DFT results

tetragonal Ca1 Ga3 La2 Pt4 in P-4m2; r²SCAN; 400–700 nm absorption cross section per volume of a sphere in water in the small-particle limit 20 μm²/μm³; 700–1350 nm absorption cross section per volume of a sphere in water in the small-particle limit 7.8 μm²/μm³
K2BaSrI6 in C2/m; r²SCAN; orientationally averaged electronic relative permittivity ε_r,∞ 3.133; long-wavelength index of refraction (isotropic average) 1.770
SrCaO2 in I41/amd; GGA-PBEsol; minimum optical phonon frequency ω_min at the Γ point (imaginary modes negative) 141.2 cm⁻¹; orientationally averaged electronic relative permittivity ε_r,∞ 3.869; long-wavelength index of refraction (isotropic average) 1.967; double refraction (n_e − n_o) 0.001
(100)-oriented orthorhombic Ag1 Al1 Mg1 surface in Amm2; r²SCAN; γ_surf 1.01 J/m²